First-principles data

Compound & Space group & Case & Theory & Remark & Highest zone-center phonon frequency [cm-1] \\
\hline
BaPdPb$_3$ & I4mm, no. 107 & - & DFT-PBEsol & without LO-TO splitting & 153 \\
In$_3$Al$_3$Sb$_2$As$_4$ & P3m1, no. 156 & -1% (11$\bar{2}$0) biaxial strain & DFT-HSE06 & without LO-TO splitting & 378 \\
Pb$_2$Zn$_2$Se$_3$Te & R3m, no. 160 & - & DFT-PBEsol & without LO-TO splitting & 203 \\
LiSc$_2$TaO$_6$ & R3, no. 146 & +2.25% (0001) biaxial strain & DFT-HSE06 & without LO-TO splitting & 743 \\
ZrNbSi$_2$Bi$_2$ & P4mm, no. 99 & - & DFT-r2SCAN & without LO-TO splitting & 329 \\
NaCa$_2$AlS$_4$ & I$\bar{4}$2m, no. 121 & - & DFT-HSE06 & doubtful: it relaxed to a cell whose proportions differ from the given one's by over 8%; without LO-TO splitting & 429 \\
sodium stannate trihydrate & R$\bar{3}$, no. 148 & - & r²SCAN+rVV10 & has imaginary modes; without LO-TO splitting & 3752 \\